When FeAs2 [Pnnm] (at 20 GPa) is calculated with PBEsol, the longest Fe–neighbour distance in the first coordination sphere is 2.286 Å and the change in cell volume is -9.519 %.